DFT results

Q: What does r2SCAN+rVV10 give for monoclinic HfTaTe4 (space group C2/m)?
A: The stiffness matrix element C46 is -11.2 GPa.

Task: estimate the r2SCAN result for monoclinic Ge(SeO3)2 (space group P21/c).
Answer: stiffness matrix element C46 8.1 GPa